DFT results

r²SCAN predicts that Rh3Co2La2B4 [Fmmm, #69] has a size of the Co NMR quadrupolar coupling C_Q of 22.0 MHz, a highest ν_NQR(Co) of 4.64 MHz, a main component V_zz of the EFG tensor at B of 0.52 ×10²¹ V/m², a η_Q(B) of 0.18, a size of the B NMR quadrupolar coupling C_Q of 0.507 MHz and a highest ν_NQR(B) of 0.255 MHz.

r²SCAN gives Cr2ThSi2 [I4/mmm, #139] a size of the Cr NMR quadrupolar coupling C_Q of 6.63 MHz, a highest ν_NQR(Cr) of 3.32 MHz, a main component V_zz of the EFG tensor at Si of 2.78 ×10²¹ V/m² and a η_Q(Si) of 0.00.